Simulation summary

| compound | space group | functional | excess of the least direct gap over the band gap by HSE06 with spin-orbit coupling [eV] | narrowing of HSE06's band gap by spin-orbit coupling [eV] |
|---|---|---|---|---|
| hexagonal HgMo3Se6 | P-6m2 | HSE06 with spin-orbit coupling | 0.08 | 0.00 |
| Ca2Nb2O7 | Fd-3m | HSE06 with spin-orbit coupling | 0.00 | 0.01 |